Calculated properties

DFT (PBEsol) run on Ni2AlP in P21/c finished: bulk modulus B = 166 GPa
DFT (r2SCAN) run on Zn5TeSe4 in I-4m2, (001) surface, ending in half a plane of Zn over Se, Zn, Se, Zn, Se, Zn and Se, from the bulk band edges finished: surface ionisation energy = 5.38 eV
hybrid DFT (HSE06) run on BaZrV2O8 in P-3m1 finished: computed Eg^dir = 4.55 eV, computed band gap with SOC = 4.53 eV
DFT (r2SCAN) run on Y6PtP2Se3 in No. 12 finished: computed band gap with SOC = 0.00 eV
hybrid DFT (HSE06) run on amorphous Zr2Al2O7, interstitial O, mean over sites (remark: this method missed its lab check; a learned potential made the glass) finished: vertical level position in the gap measured from EV, charge change +1 to 0 = 3.20 eV, vertical defect level below Ec, charge state +1 to 0 = 2.02 eV, vertical level position in the gap measured from EV, charge change -1 to -2 = 3.62 eV, vertical defect level below Ec, charge state -1 to -2 = 1.65 eV, vertical level position in the gap measured from EV, charge change -2 to -1 = 0.44 eV, vertical defect level below Ec, charge state -2 to -1 = 4.79 eV
r2SCAN+rVV10 run on CsHgNpS3 in No. 63 finished: energy above the convex hull = 20 meV atom⁻¹, cohesive energy of the solid = 3.99 eV/atom, crystal density = 6.32 g/cm3, spin-orbit-corrected formation energy per atom = -1.356 eV/atom
r2SCAN+rVV10 run on TlCu2RuCl8 in P-1 finished: modulus of the Cu atomic spin moment with SO coupling = 0.34 μ_B, modulus of the Ru atomic spin moment with SO coupling = 1.19 μ_B
PBEsol+D3(BJ) run on BaH5O3Br in No. 129 finished: computed width of the largest electronic gap close to EF = 4.809 eV, computed energy gap between occupied and unoccupied states = 4.809 eV